r2SCAN + SOC gives NbCrNi (space group Amm2) a spin magnetisation of 0.14 T.

r2SCAN+D4 predicts that Au$_{3}$F$_{8}$ (space group P2$_{1}$/c, no. 14) has a formation energy per atom of -1.1 eV/atom.